compound, symmetry, case, theory, result
tetragonal AuSc₂, "I4/mmm, #139", -, HSE06, D(E) averaged from about 0.2 eV below to about 0.2 eV above EF 0.786 states/eV per atom; mean carrier speed at the Fermi energy 6.034 10⁵ m/s
FeCo5Ga2, I4/mmm, -, GGA-PBEsol, D(E) averaged from about 0.2 eV below to about 0.2 eV above EF 0.916 states/eV per atom; spin polarization near the Fermi level -56.53 %; largest atomic spin magnetic moment 2.687 μB
Hf2InTe4, P2/m, +3% uniaxial strain along [010], SCAN+rVV10, D(E) averaged from about 0.2 eV below to about 0.2 eV above EF 0.416 states/eV per atom
rhombohedral KNdO₂, "R-3m, #166", -, GGA-PBEsol, D(E) averaged from about 0.2 eV below to about 0.2 eV above EF 1.113 states/eV per atom; mean carrier speed at the Fermi energy 0.872 10⁵ m/s; spin polarization near the Fermi level 100 %; largest atomic spin magnetic moment 2.840 μB